DFT results

LaBiSc2O6 [R3] by r²SCAN => unit cell volume (hexagonal axes) 406.3 Å³, number of formula units Z 3, volume per atom 13.54 Å³
FeIr<sub>7</sub> [P4/mmm, no. 123] by r²SCAN => unit cell volume (Z = 1) 111.7 Å³, volume per atom 13.96 Å³
BaNiAl<sub>4</sub> [Cmcm, no. 63] by r²SCAN => unit cell volume 484.1 Å³, number of atoms in the cell 24
CoMnCrO<sub>4</sub> [C2/c, no. 15] by r²SCAN+U => unit cell volume (Z = 4) 296.5 Å³